Computed values

compound & symmetry & case & method & remark & net magnetic moment [μB per atom] \\
\hline
trinickel diborate & Pnnm & - & r2SCAN+D3 & D3 may have made this false; in its own antiferromagnetic order & 0.00 \\
LaRuFeSi$_2$ & I-4m2 & (100) surface plane, 4.1 Å film & vdW-DF-cx & - & 0.25 \\
Ni2ZnGa & Pmm2 & - & DFT-r2SCAN & - & 0.00 \\
Fe$_4$Co$_3$ & I4/mmm & - & DFT-r2SCAN & - & 2.44 \\
TiV$_2$Cr & P4/mmm & - & DFT-r2SCAN & - & 0.42 \\
Co$_3$Cu$_5$ & P4/mmm & - & DFT-r2SCAN & the magnetic order is undecided & 0.67 \\
Nb$_2$Fe$_{21}$B$_6$ & Fm-3m & - & DFT-r2SCAN & - & 1.62 \\
FeRuAu2O8 & I-4 & - & DFT (LDA) & - & 0.08 \\